DFT results

| crystal | space group | theory | remark | result |
|---|---|---|---|---|
| monoclinic Pd$_3$Ge$_2$O$_5$ | P2/c | r²SCAN | - | conventional cell volume 891.2 Å³; number of atoms in the cell 80 |
| tetragonal Au$_2$PdPbO$_4$ | I$\bar{4}$m2 | SevenNet-0 (machine-learned potential) | - | conventional cell volume 235.2 Å³; number of formula units Z 2; volume per atom 14.70 Å³ |
| monoclinic Tl$_2$Hg$_3$Te$_4$ | C2/c | optB88-vdW | - | conventional cell volume (36 atoms) 1209 Å³ |
| orthorhombic BaSrGa$_4$Te$_8$ | C222 | r²SCAN | - | conventional cell volume 978.7 Å³; number of formula units Z 2; volume per atom 34.95 Å³ |
| orthorhombic Ta$_5$Ru | Cmmm | HSE | - | conventional cell volume 205.5 Å³; number of atoms in the cell 12 |
| rhombohedral Fr$_2$IBr | R$\bar{3}$m | r2SCAN+rVV10 | - | conventional cell volume (hexagonal axes) 655.4 Å³; number of formula units Z 3 |
| orthorhombic FeSeO$_4$ | Cmcm | PET-OMat-S (machine-learned potential) | not the ground state; doubtful: it relaxed to a cell whose proportions differ from the given one's by over 8% | conventional cell volume (Z = 4) 287.1 Å³ |
| hexagonal KGaGe | P6$_3$/mmc | HSE | - | conventional cell volume 171.2 Å³; number of atoms in the cell 6 |
| full-Heusler Co$_2$FeSi | - | GGA-PBE | - | conventional cell volume (Z = 4) 177.9 Å³ |
| Fe4Ir | R-3m | r²SCAN | - | conventional cell volume (hexagonal axes) 187.2 Å³; number of atoms in the cell 15; volume per atom 12.48 Å³ |
| tetragonal Sr$_2$CoGeO$_6$ | P4/mmm | r²SCAN | - | conventional cell volume 110.0 Å³; number of atoms in the cell 10 |
| orthorhombic Al$_3$InSbTe$_3$ | Immm | r²SCAN | - | conventional cell volume (Z = 2) 413.2 Å³; volume per atom 25.83 Å³ |
| hexagonal MgSn$_2$ | P$\bar{6}$2m | LDA | - | conventional cell volume 142.8 Å³; number of formula units Z 2 |
| cubic V$_3$Ru | Fm$\bar{3}$m | GGA-PBEsol | - | conventional cell volume (Z = 4) 206.0 Å³ |
| trigonal Cs$_2$LiAlF$_6$ | P$\bar{3}$m1 | PET-MAD-S 1.6 (machine-learned potential) | - | conventional cell volume 164.1 Å³; number of atoms in the cell 10 |
| OsBeSi | I4mm | GGA-PBE | - | conventional cell volume 68.88 Å³; number of formula units Z 2 |